* YP3O9 (yttrium polyphosphate) (P2_1/m, no. 11), (001)-oriented surface, terminated by YO over O and P, from the bulk band edges: r2SCAN surface EA 0.33 eV
* GaSc5S4 (I4/m, no. 87): r2SCAN density ρ 3.82 g/cm^3, E_compound − E_competing phases 17 meV per atom, E_coh 5.29 eV per atom, density of states at the Fermi level 0.34 per eV per atom
* Np (neptunium) (Pnma, no. 62): r2SCAN plasma frequency 2.5 eV, Fermi velocity v_F (rms) 0.14 ×10⁶ m/s, ħω_ln 13 meV, root-mean-square phonon energy ħω_2 weighted by electron–phonon coupling 15 meV, λ⟨(ħω)²⟩ 110 meV², phonon energy at which the cumulative electron-phonon coupling λ(ω) reaches half its total 13 meV
* (100) BeLiP surface (P4/nmm, no. 129), terminated by half a plane of BeLiP over BeLiP: r2SCAN outward shift δz of outer Li atoms with respect to mid-slab -0.20 angstrom, outward shift δz of outer Be atoms with respect to mid-slab -0.25 angstrom, outward shift δz of outer P atoms with respect to mid-slab -0.01 angstrom
* CuGaAl4Se8 (P-42m): r2SCAN shifted to the HSE06 gap refractive index extrapolated to infinite wavelength 2.43, ε_∞ 5.91, index of refraction at 589 nm 2.59, Δn(λ → ∞) 0.066, optical anisotropy Δn (589 nm) 0.086, optical absorption edge at 1 μm⁻¹ (direct transitions only) 2.38 eV
* Si(NH3)2F4 (P21/c): HSE06 theoretical min. direct gap 8.87 eV, theoretical energy gap including spin-orbit interaction 8.86 eV
* Sr5P8 (C2/m, no. 12), oxygen-for-phosphorus substitution, lattice site 4i, frac. coords [0.29, 0, 0.74]: HSE06 (-1/+1) defect level above the top of the valence band 1.35 eV, (-1/+1) defect level below the bottom of the conduction band 0.52 eV
* Zn3Au2Rh (P4/mmm, no. 123): PBEsol volume 14.6 Å^3/atom
* InN (indium mononitride) (F-43m, no. 216), oxygen-for-nitrogen substitution, μ_i fixed by the host's decomposition phases: r2SCAN with HSE06 band edges (remark: further charges may be stable; Its formation energy is below zero at every Fermi level, so either the crystal takes up this defect in bulk, or a competing phase that would limit it isn't listed) formation energy (E_F = E_g/2) -1.05 eV
* NaLiSn2Br6 (R3): HSE06 lowest optical phonon frequency at Γ (imaginary shown as negative) 35.34 1/cm
* Ag2Pd8Ni (C2/m, no. 12): r2SCAN Ni magnetic moment 1.29 μ_B
* HgZnTe2 (R3m): r2SCAN+rVV10 shear modulus G 17.7 GPa, modulus of elasticity in tension 47.2 GPa, ν 0.33, density ρ 6.91 g/cm^3, inverse volume compressibility 46.8 GPa, universal anisotropic index 0.91
* Ga4BaO7 (C2/c, no. 15), n-type carriers: HSE06 + SOC Seebeck coefficient S at T = 900 K and doping concentration 1e+18 cm⁻³ -513 μV/K, Seebeck coefficient S at T = 900 K and doping concentration 1e+19 cm⁻³ -317 μV/K, Seebeck coefficient S at T = 900 K and doping concentration 1e+20 cm⁻³ -139 μV/K
* TbPdGa (Pnma): r2SCAN closest Pd–Ga contact distance 2.59 angstrom, closest Tb–Pd contact distance 2.90 angstrom
* KNaTiF6 (P312), neutral Cu interstitial, 27-atom cell, from the pure elements: r2SCAN ΔE_f 2.74 eV
* MoWNbTa (I4/mmm, no. 139): PBEsol lowest optical phonon frequency at Γ (imaginary shown as negative) 121.3 1/cm
* In3GaTeSe2S (Cm), Cm order with 0% unlike pairs: rev-vdW-DF2 volume 29.8 Å^3/atom
* UCu2Ra2S5 (C2/m, no. 12): r2SCAN total magnetic moment per atom 0.00 μ_B/atom
* NiRa2Sb2 (C2/m, no. 12): r2SCAN+rVV10 volume-normalised absorption cross-section of a small spherical particle in water over 400–700 nm 18 μm²/μm³, volume-normalised absorption cross-section of a small spherical particle in water over 700–1350 nm 5.8 μm²/μm³
* SnAu2BaSeS3 (P1, no. 1): r2SCAN (remark: signs depend on the cell's orientation) second harmonic generation (SHG) coefficient d31 5.96 pm/V, second harmonic generation (SHG) coefficient d16 4.84 pm/V, second harmonic generation (SHG) coefficient d32 -3.91 pm/V, second harmonic generation (SHG) coefficient d14 3.20 pm/V
* HoLiSe2 (R-3m, no. 166): r2SCAN ΔH_f -1.96 eV per atom
* VAg3S4 (Pmn2_1, no. 31): r2SCAN + SOC (remark: The undoped crystal's own electrons and holes change the coefficient by 10 μV/K or more up to 10¹⁸ per cm³ at 600 K and up to 10¹⁹ at 900 K, and the second set's often at heavier doping and lower temperature too. Those values hang on the gap, and on giving electrons and holes the same relaxation time. r2SCAN usually makes a gap too narrow. HSE06 gives these bands a gap of 1.38 eV) thermopower S (undoped, T = 600 K) 333 μV/K, thermopower S (undoped, T = 900 K) 234 μV/K
* Ca2VO4Cl (Pbcm): r2SCAN Fröhlich α (electrons) 6.72, average LO phonon energy 50 meV
* La2ZrPt4Ga3 (P-4m2): r2SCAN CIE L* 75, CIELAB a* -3, color parameter b* 6, C* 7
* La3Ca (R-3m, no. 166): r2SCAN total magnetic moment per atom 0.00 μ_B/atom
* 2H-moly disulfide, indium-for-molybdenum substitution: HSE06 (remark: further charges may be stable) (-1/0) defect level above the top of the valence band 0.45 eV, (-1/0) defect level below the bottom of the conduction band 1.00 eV
* Zr5TaSi4 (P4/m), neutral Si interstitial, 30-atom cell: r2SCAN maximum host-atom displacement 0.467 angstrom
* Hg3Mn3Se4Te2 (P3m1): LDA (remark: not the ground state) total magnetic moment per atom 1.22 μ_B/atom
* ZrSc3O6 (P2_1/m, no. 11): r2SCAN Sc-projected mean phonon frequency 284 1/cm, Zr-projected mean phonon frequency 197 1/cm, O-projected mean phonon frequency 432 1/cm
* Al2Ir2FeMnTi2 (P-4m2, no. 115): r2SCAN + SOC orbital magnetic moment of titanium with spins along c -0.007 μ_B
* Ni2Cd2PbO6 (C2/m, no. 12): HSE06 max. abs. magnetic moment per Ni atom (within atomic spheres) 1.70 μ_B
* Al3Ag2IrZr2Hf (Amm2, no. 38): r2SCAN Hf 5d contribution to N(E_F) in states per eV per Hf atom 1.17, Zr 4d contribution to N(E_F) in states per eV per Zr atom 1.13, Ir 5d contribution to N(E_F) in states per eV per Ir atom 0.40, Ag 4d contribution to N(E_F) in states per eV per Ag atom 0.12, Al 3p contribution to N(E_F) in states per eV per Al atom 0.41